Simulation summary

Formula & Space group & System & Functional & Remark & Result \\
\hline
Mg2AuInS4 & I-42m, No. 121 & - & r2SCAN meta-GGA & - & m_h (∥ ab) 1.1 mₑ; c-axis hole effective mass 3.6 mₑ \\
InAlSb2 & I-42d & - & HSE06 hybrid DFT & - & calculated E_g (direct) 1.33 eV; calculated band gap with SOC 1.10 eV; calculated smallest same-k valence-to-conduction gap with SOC 1.10 eV \\
SrTa4O11 & P6322, No. 182 & - & r2SCAN shifted to the HSE06 gap & - & n_o(589 nm) 2.12; c-axis refractive index at 589 nm 2.19 \\
TaMn4Au & F-43m, No. 216 & - & HSE06 hybrid DFT & doubtful & polycrystalline longitudinal sound velocity 4.138 km s⁻¹; v_t (polycrystal) 2.407 km s⁻¹; Debye temperature Θ_D from the average sound velocity 312.1 K \\
BaZn(CN2)2 & Pbca, No. 61 & T = 300 K & r2SCAN meta-GGA & - & median velocity of the phonons responsible for heat conduction 2.2 km s⁻¹ \\
CdGe2O5 & P-1, No. 2 & - & r2SCAN meta-GGA & - & electron effective mass for density of states calculations 0.27 mₑ; N_c at 300 K 3.5e+18 cm⁻³; energy separation to the next conduction band 3.36 eV; effective mass of holes 5.2 mₑ; hole density-of-states effective mass 7.1 mₑ; effective valence band density of states (300 K) 4.8e+20 cm⁻³ \\
ZrTi2O & Cmmm, No. 65 & - & r2SCAN meta-GGA & - & bulk modulus B 152 GPa \\
NaTlHfF6 & P-31c & - & r2SCAN meta-GGA & - & average partial charge on sodium by Bader partitioning 0.91 e; average partial charge on thallium by Bader partitioning 0.93 e; average partial charge on hafnium by Bader partitioning 2.89 e; average partial charge on fluorine by Bader partitioning -0.79 e \\